Simulation summary

formula  space group  theory  result
Ca8Au2In  No. 12  DFT-r2SCAN  energy above hull 56 meV/atom; cohesive energy 2.80 eV/atom; states at Fermi level 0.58 per eV per atom; unenhanced Sommerfeld coefficient 15.1 mJ/(mol K²); density 3.87 g/cm³; formation energy with spin-orbit coupling -0.462 eV/atom
CrCoIr2  Amm2  DFT-r2SCAN  energy above hull 63 meV/atom; cohesive energy 5.74 eV/atom; states at Fermi level 0.78 per eV per atom; unenhanced Sommerfeld coefficient 7.36 mJ/(mol K²); density 15.65 g/cm³; formation energy with spin-orbit coupling -0.128 eV/atom
Zr3Ti2Zn  No. 123  DFT-r2SCAN  energy above hull 34 meV/atom; cohesive energy 4.72 eV/atom; states at Fermi level 1.15 per eV per atom; unenhanced Sommerfeld coefficient 16.20 mJ/(mol K²); density 6.03 g/cm³
Ca3PdAg8  No. 160  DFT-r2SCAN  energy above hull 70 meV/atom; cohesive energy 3.00 eV/atom; states at Fermi level 0.42 per eV per atom; unenhanced Sommerfeld coefficient 11.9 mJ/(mol K²); density 7.31 g/cm³
YbRu  Pm-3m  DFT-r2SCAN  energy above hull 140 meV/atom; cohesive energy 4.20 eV/atom; states at Fermi level 1.53 per eV per atom; unenhanced Sommerfeld coefficient 7.22 mJ/(mol K²); density 12.32 g/cm³; formation energy with spin-orbit coupling -0.104 eV/atom
NiPt3Cu12  No. 123  DFT-r2SCAN  energy above hull 16 meV/atom; cohesive energy 4.38 eV/atom; states at Fermi level 0.44 per eV per atom; unenhanced Sommerfeld coefficient 16.6 mJ/(mol K²); density 12 g/cm³; formation energy with spin-orbit coupling -0.099 eV/atom
Pd4Pt4Sn  No. 139  DFT-r2SCAN  energy above hull 0.0 meV/atom; cohesive energy 4.95 eV/atom; states at Fermi level 1.02 per eV per atom; unenhanced Sommerfeld coefficient 21.69 mJ/(mol K²); density 15.8 g/cm³; formation energy with spin-orbit coupling -0.238 eV/atom
Sc8C3As2  No. 12  DFT-r2SCAN  energy above hull 109 meV/atom; cohesive energy 5.49 eV/atom; states at Fermi level 0.59 per eV per atom; unenhanced Sommerfeld coefficient 18.2 mJ/(mol K²); density 3.61 g/cm³
CuSi  No. 71  DFT-r2SCAN  energy above hull 127 meV/atom; cohesive energy 4.20 eV/atom; states at Fermi level 0.24 per eV per atom; unenhanced Sommerfeld coefficient 1.12 mJ/(mol K²); density 5.51 g/cm³
Rh3PdZn4  I4/mmm  DFT-r2SCAN  energy above hull 0.0 meV/atom; cohesive energy 3.79 eV/atom; states at Fermi level 0.36 per eV per atom; unenhanced Sommerfeld coefficient 6.88 mJ/(mol K²); density 10.47 g/cm³
Ba4CaMg5  No. 123  DFT-r2SCAN  energy above hull 32 meV/atom; cohesive energy 1.93 eV/atom; states at Fermi level 0.78 per eV per atom; unenhanced Sommerfeld coefficient 18.3 mJ/(mol K²); density 2.97 g/cm³
LaNi2Zn10  No. 69  DFT-r2SCAN  energy above hull 69 meV/atom; cohesive energy 2.39 eV/atom; states at Fermi level 0.41 per eV per atom; unenhanced Sommerfeld coefficient 12.5 mJ/(mol K²); density 7.72 g/cm³
Sr3Co2Sn7  No. 65  DFT-r2SCAN  energy above hull 92 meV/atom; cohesive energy 3.50 eV/atom; states at Fermi level 0.54 per eV per atom; unenhanced Sommerfeld coefficient 15.1 mJ/(mol K²); density 6.55 g/cm³; formation energy with spin-orbit coupling -0.361 eV/atom
Mg4InSn  No. 123  DFT-r2SCAN  energy above hull 38 meV/atom; cohesive energy 2.24 eV/atom; states at Fermi level 0.28 per eV per atom; unenhanced Sommerfeld coefficient 3.96 mJ/(mol K²); density 3.53 g/cm³; formation energy with spin-orbit coupling -0.160 eV/atom
6H-Ba3InIr2O9  -  DFT-r2SCAN  energy above hull 0.0 meV/atom; cohesive energy 5.22 eV/atom; states at Fermi level 0.26 per eV per atom; unenhanced Sommerfeld coefficient 9.0 mJ/(mol K²); density 8.30 g/cm³; formation energy with spin-orbit coupling -2.008 eV/atom
Hf2ZrFe  No. 63  DFT-r2SCAN  energy above hull 92 meV/atom; cohesive energy 5.79 eV/atom; states at Fermi level 0.94 per eV per atom; unenhanced Sommerfeld coefficient 8.88 mJ/(mol K²); density 10.64 g/cm³; formation energy with spin-orbit coupling -0.023 eV/atom
Zr4MoPt  No. 216  DFT-r2SCAN  energy above hull 21 meV/atom; cohesive energy 6.11 eV/atom; states at Fermi level 0.71 per eV per atom; unenhanced Sommerfeld coefficient 10.08 mJ/(mol K²); density 8.53 g/cm³; formation energy with spin-orbit coupling -0.434 eV/atom
K2Pa2PuTe6  No. 12  r²SCAN+rVV10  energy above hull 29 meV/atom; cohesive energy 4.35 eV/atom; states at Fermi level 0.53 per eV per atom; unenhanced Sommerfeld coefficient 13.6 mJ/(mol K²); density 5.98 g/cm³; formation energy with spin-orbit coupling -1.210 eV/atom
CaZnGe  No. 194  DFT-r2SCAN  energy above hull 28 meV/atom; cohesive energy 3.07 eV/atom; states at Fermi level 0.23 per eV per atom; unenhanced Sommerfeld coefficient 1.65 mJ/(mol K²); density 4.50 g/cm³
CaIrZn4  Pmma  DFT-r2SCAN  energy above hull 73 meV/atom; cohesive energy 2.81 eV/atom; states at Fermi level 0.36 per eV per atom; unenhanced Sommerfeld coefficient 5.10 mJ/(mol K²); density 7.54 g/cm³; formation energy with spin-orbit coupling -0.287 eV/atom
Mg3Au  No. 185  DFT-r2SCAN  energy above hull 0.0 meV/atom; cohesive energy 2.57 eV/atom; states at Fermi level 0.28 per eV per atom; unenhanced Sommerfeld coefficient 2.64 mJ/(mol K²); density 5.64 g/cm³; formation energy with spin-orbit coupling -0.454 eV/atom
Zr2Fe2Ir2GaAl  No. 115  DFT-r2SCAN  energy above hull 146 meV/atom; cohesive energy 5.76 eV/atom; states at Fermi level 0.36 per eV per atom; unenhanced Sommerfeld coefficient 6.80 mJ/(mol K²); density 10.43 g/cm³; formation energy with spin-orbit coupling -0.581 eV/atom
Zr8Co2Pd  No. 12  DFT-r2SCAN  energy above hull 84 meV/atom; cohesive energy 5.54 eV/atom; states at Fermi level 0.82 per eV per atom; unenhanced Sommerfeld coefficient 21.2 mJ/(mol K²); density 7.18 g/cm³
Ba4Se3Cl  No. 139  r²SCAN+rVV10  energy above hull 7 meV/atom; cohesive energy 4.66 eV/atom; states at Fermi level 0.27 per eV per atom; unenhanced Sommerfeld coefficient 5.20 mJ/(mol K²); density 4.91 g/cm³